HSE12s run on Au2 Ba1 In1 Zn1 (space group F222, orthorhombic) finished: unit cell volume (Z = 4) = 503.9 Å³
PBEsol run on Lu1 N2 Y1 (space group P-3m1, trigonal) finished: unit cell volume = 164.2 Å³, number of formula units Z = 3
PBEsol run on Na3 S3 Sb1 (space group R3m, rhombohedral) finished: unit cell volume (hexagonal axes, 21 atoms) = 539.9 Å³
r2SCAN+D3(BJ) run on Br3 Ca3 Sb1 (space group Pm-3m, cubic) finished: unit cell volume (Z = 1) = 222.6 Å³, volume per atom = 31.80 Å³
HSE06 run on O9 Sr3 Ta2 Zr1 (space group P-3m1, trigonal) finished: unit cell volume = 201.0 Å³, number of formula units Z = 1, volume per atom = 13.40 Å³
MACE-MPA-0 (machine-learned potential) run on MnFeCo3Ni2Pd (space group P-1) finished: unit cell volume (Z = 1) = 95.97 Å³
PET-OMat-S (machine-learned potential) run on GaIn3O6 (space group Pm) finished: unit cell volume = 129.5 Å³, number of formula units Z = 1
r2SCAN+rVV10 run on Au2SnBi (space group Pmmn) finished: unit cell volume = 191.2 Å³, number of atoms in the cell = 8, volume per atom = 23.90 Å³
r2SCAN run on Ca1 O6 Pb1 Sn2 (space group P4/mmm, tetragonal) finished: unit cell volume (10 atoms) = 133.0 Å³, volume per atom = 13.30 Å³
r2SCAN run on Be1 Cs2 O8 Ti3 (space group P-4m2, tetragonal) finished: unit cell volume (Z = 1) = 272.6 Å³
LDA run on Hf1 O4 Zr1 (space group P-4m2, tetragonal) finished: unit cell volume (6 atoms) = 64.01 Å³
r2SCAN run on F6 Pb1 Zr1 (space group Cmme, orthorhombic) finished: unit cell volume = 451.5 Å³, number of formula units Z = 4, volume per atom = 14.11 Å³
r2SCAN+rVV10 run on CrB-type NbB finished: unit cell volume (8 atoms) = 90.88 Å³, volume per atom = 11.36 Å³
GFN1-xTB (tight binding) run on Ag3 Br1 Cl2 (space group I4/mmm, tetragonal) finished: unit cell volume (Z = 2) = 275.2 Å³, volume per atom = 22.93 Å³
mBEEF run on As4 Ge1 Hg2 Si1 (space group I-4, tetragonal) finished: unit cell volume = 391.9 Å³, number of atoms in the cell = 16
r2SCAN run on La1 Li1 O3 Sr1 (space group Pnma, orthorhombic) finished: unit cell volume = 332.2 Å³, number of formula units Z = 4